DFT results

ErBO3 in R-3c
functional: r²SCAN
cell volume V (hexagonal axes): 344.7 Å³
number of atoms in the cell: 30

TiV$_{2}$Ir in F$\bar{4}$3m, no. 216
functional: PBEsol
cell volume V (16 atoms): 217.9 Å³
volume per atom: 13.62 Å³

AgAl in P$\bar{3}$m1, no. 164
functional: PET-OMAD-S (machine-learned potential)
cell volume V: 65.06 Å³
number of atoms in the cell: 4

Ti6AlSi in P-6m2
functional: r²SCAN
cell volume V: 127.9 Å³
number of atoms in the cell: 8
volume per atom: 15.99 Å³

YB$_{2}$C$_{2}$ in P4/mbm, no. 127
functional: PBE
cell volume V (Z = 2): 102.3 Å³

Mg$_{2}$Sn$_{4}$Bi$_{3}$As in Cm, no. 8
functional: r²SCAN
cell volume V (Z = 2): 587.0 Å³

GaSbSeS$_{2}$ in Cmc2$_{1}$, no. 36
functional: optB88-vdW
cell volume V (Z = 4): 521.2 Å³
volume per atom: 26.06 Å³

ScRhSe3 in R3c
functional: r²SCAN
cell volume V (hexagonal axes): 646.2 Å³
number of atoms in the cell: 30

CdTe
functional: PBEsol
cell volume V: 273.3 Å³
number of formula units Z: 4

HfCrAs in Pnma
functional: r²SCAN
cell volume V: 195.8 Å³
number of formula units Z: 4
volume per atom: 16.32 Å³

C$_{11}$H$_{15}$CuN$_{3}$O$_{5}$ in P$\bar{1}$, no. 2
functional: r2SCAN+rVV10
cell volume V: 620.2 Å³
number of formula units Z: 2

NaRhTe2 in P-3m1
functional: r2SCAN+rVV10
cell volume V: 98.80 Å³
number of atoms in the cell: 4
volume per atom: 24.70 Å³